Simulation summary

- YBaF$_6$ [P$\bar{1}$, triclinic]: r²SCAN electron effective mass for density of states calculations 26 m₀, effective conduction band density of states (300 K) 3.4e+21 per cm³, CB1–CB2 separation 0.01 eV, effective mass (holes) 20 m₀, effective hole mass for density of states calculations 16 m₀, 300 K effective density of valence-band states N$_V$ 1.6e+21 per cm³
- EuSbO$_4$ [P2$_1$/c, monoclinic]: r²SCAN electron effective mass for density of states calculations 9.2 m₀, effective conduction band density of states (300 K) 7e+20 per cm³, spacing of the two lowest conduction bands in the spin channel of the CBM 0.00 eV, exchange splitting between the conduction band minima of the two spin channels 1.99 eV, effective mass (holes) 6.5 m₀, effective hole mass for density of states calculations 6.5 m₀
- V$_4$YEu$_3$O$_{16}$ [C222, orthorhombic]: r²SCAN electron effective mass for density of states calculations 15 m₀, effective conduction band density of states (300 K) 1.4e+21 per cm³, spacing of the two lowest conduction bands in the spin channel of the CBM 0.04 eV, exchange splitting between the conduction band minima of the two spin channels 2.60 eV, effective mass (holes) 17 m₀, effective hole mass for density of states calculations 11 m₀
- Cs$_2$LiIrC$_6$N$_6$ [Fm$\bar{3}$m, cubic]: r²SCAN electron effective mass for density of states calculations 8.8 m₀, effective conduction band density of states (300 K) 6.5e+20 per cm³, CB1–CB2 separation 0.00 eV, effective mass (holes) 2.7 m₀, effective hole mass for density of states calculations 11 m₀, 300 K effective density of valence-band states N$_V$ 9.5e+20 per cm³
- C8H12CuN6O6 [P-1]: r2SCAN+rVV10 electron effective mass for density of states calculations 8.9 m₀, effective conduction band density of states (300 K) 6.6e+20 per cm³, spacing of the two lowest conduction bands in the spin channel of the CBM 0.11 eV, exchange splitting between the conduction band minima of the two spin channels 0.11 eV, effective mass (holes) 43 m₀, effective hole mass for density of states calculations 12 m₀
- Bi$_8$K$_2$Se$_{13}$ [C2/m, monoclinic]: r2SCAN+rVV10 electron effective mass for density of states calculations 0.30 m₀, effective conduction band density of states (300 K) 4e+18 per cm³, CB1–CB2 separation 0.49 eV, effective mass (holes) 1.4 m₀, effective hole mass for density of states calculations 2.9 m₀, 300 K effective density of valence-band states N$_V$ 1.3e+20 per cm³
- Al$_2$Mg$_2$Te$_5$ [P$\bar{3}$m1, trigonal]: r2SCAN+rVV10 electron effective mass for density of states calculations 0.94 m₀, effective conduction band density of states (300 K) 2.3e+19 per cm³, CB1–CB2 separation 0.13 eV, effective mass (holes) 1.4 m₀, effective hole mass for density of states calculations 4.7 m₀, 300 K effective density of valence-band states N$_V$ 2.6e+20 per cm³
- Ni3PdO6 [R3]: r2SCAN+U electron effective mass for density of states calculations 4.4 m₀, effective conduction band density of states (300 K) 2.3e+20 per cm³, spacing of the two lowest conduction bands in the spin channel of the CBM 0.22 eV, exchange splitting between the conduction band minima of the two spin channels 1.10 eV, effective mass (holes) 1.5 m₀, effective hole mass for density of states calculations 2.9 m₀
- C$_{12}$H$_6$N$_4$ [P$\bar{1}$, triclinic]: r2SCAN+rVV10 electron effective mass for density of states calculations 3.2 m₀, effective conduction band density of states (300 K) 1.4e+20 per cm³, CB1–CB2 separation 0.90 eV, effective mass (holes) 2.0 m₀, effective hole mass for density of states calculations 6.6 m₀, 300 K effective density of valence-band states N$_V$ 4.2e+20 per cm³
- Ag2Zn3F8 [C2/m]: r²SCAN electron effective mass for density of states calculations 0.50 m₀, effective conduction band density of states (300 K) 8.8e+18 per cm³, CB1–CB2 separation 4.49 eV, effective mass (holes) 5.6 m₀, effective hole mass for density of states calculations 13 m₀, 300 K effective density of valence-band states N$_V$ 1.2e+21 per cm³
- Hg$_4$As$_2$O$_7$ [Pnma, orthorhombic]: r²SCAN electron effective mass for density of states calculations 0.32 m₀, effective conduction band density of states (300 K) 4.5e+18 per cm³, CB1–CB2 separation 0.30 eV, effective mass (holes) 0.86 m₀, effective hole mass for density of states calculations 1.1 m₀, 300 K effective density of valence-band states N$_V$ 2.7e+19 per cm³
- CrCs$_3$F$_6$ [C2/m, monoclinic]: r2SCAN+U electron effective mass for density of states calculations 9.2 m₀, effective conduction band density of states (300 K) 7e+20 per cm³, spacing of the two lowest conduction bands in the spin channel of the CBM 0.00 eV, exchange splitting between the conduction band minima of the two spin channels 0.75 eV, effective hole mass for density of states calculations 36 m₀, 300 K effective density of valence-band states N$_V$ 5.3e+21 per cm³